r2SCAN meta-GGA gives Gd2GeMoO8 (I-4) a conventional cell volume (Z = 2) of 296.2 Å³.
PBE+D3(BJ) gives BiSbTe₃ (Cm, No. 8) a conventional cell volume of 976.9 Å³ and a number of atoms in the cell of 30.